Simulation summary

Compound & Space group & Functional & Result \\
\hline
RaNi2(AsO4)2 & R-3 & r2SCAN+U & cell volume V (hexagonal axes) 523.0 Å³; number of formula units Z 3; volume per atom 13.41 Å³ \\
D03 Ta3W & - & PET-OMat-S (machine-learned potential) & volume of the unit cell (16 atoms) 282.4 Å³ \\
BeAgVO4 & I-4 & r²SCAN & cell volume 180.4 Å³; number of atoms in the cell 14 \\
Ti2W10AlCu3 & #42 & EAM (force field) & unit cell volume 1030 Å³; number of atoms in the cell 64 \\
InB4P2As3 & #44 & SCAN & unit cell volume (Z = 2) 296.3 Å³ \\
AgScSi2O6 & #15 & HSE & volume of the unit cell (Z = 4) 471.2 Å³; volume per atom 11.78 Å³ \\
GeTiO4 & #65 & GGA-PBE & unit cell volume (Z = 2) 123.6 Å³ \\
AlAsO4 & C2 & GGA-PBEsol & unit cell volume 727.9 Å³; number of atoms in the cell 48 \\
ordered In0.5Ga0.5As & #8 & PET-MAD-S 1.6 (machine-learned potential) & unit cell volume 410.3 Å³; number of atoms in the cell 16 \\
Cd2HgS2Te & #156 & vdW-DF-cx & unit cell volume (Z = 1) 169.6 Å³ \\
Ti3VRu4 & #229 & r²SCAN & conventional cell volume 226.7 Å³; number of atoms in the cell 16 \\
Cs5AgCl4 & #139 & PET-MAD-S 1.6 (machine-learned potential) & conventional cell volume (20 atoms) 884.2 Å³ \\
Ti4NbVSi4 & #83 & optB88-vdW & unit-cell volume 150.8 Å³; number of atoms in the cell 10; volume per atom 15.08 Å³ \\
CoSnNi6 & P4/mmm & r²SCAN & volume of the unit cell 186.4 Å³; number of atoms in the cell 16 \\
face-centered cubic Li & - & PET-MAD-S 1.6 (machine-learned potential) & volume of the conventional unit cell (4 atoms) 83.90 Å³ \\
L12 Pd3Sn & - & MACE-MPA-0 (machine-learned potential) & unit cell volume 66.80 Å³; number of formula units Z 1 \\
ZnAl3 & #187 & BEEF-vdW & cell volume (Z = 1) 65.26 Å³ \\
rock-salt TaC & Fm-3m & GGA-PBE & unit cell volume 89.61 Å³; number of formula units Z 4; volume per atom 11.20 Å³ \\
Ba10SbP7 & #5 & GGA-PBEsol & unit-cell volume 1164 Å³; number of formula units Z 2 \\
Pt4NiPd3Au4Ga4 & #107 & GGA-PBEsol & unit cell volume 473.8 Å³; number of formula units Z 2 \\
Na5LiS6 & #38 & r²SCAN & conventional cell volume (24 atoms) 513.4 Å³ \\
GeSi3O8 & Cmmm & PET-OMAD-S+D3(BJ) (machine-learned potential) & cell volume V 195.1 Å³; number of formula units Z 2 \\
Cd3In3P3Se2S & Cm & SevenNet-l3i5 (machine-learned potential) & unit-cell volume 664.2 Å³; number of formula units Z 2 \\
Ti4Os2O & #227 & r²SCAN & cell volume 1562 Å³; number of atoms in the cell 112 \\